DFT results

MnCoGa [P-3m1] by r²SCAN => bulk modulus 128 GPa
PtCuAl3 [P21/m] by r²SCAN => small-sphere absorption in water over the 400–700 nm range 17 μm²/μm³, small-sphere absorption in water over the 700–1350 nm range 5.0 μm²/μm³